SrCa₂Ti₂O₇ (I4/mmm) / the RPA on formation and cohesion (on r2SCAN's orbitals) / atomisation energy per atom within the random phase approximation (RPA) 5.93 eV atom⁻¹
CoSeS (P2₁3) / the RPA on formation and cohesion (on r2SCAN's orbitals) / atomisation energy per atom within the random phase approximation (RPA) 3.46 eV atom⁻¹
Zr₃Nb₂Sn₂Si (Fmm2) / the RPA on formation and cohesion (on r2SCAN's orbitals) / atomisation energy per atom within the random phase approximation (RPA) 5.97 eV atom⁻¹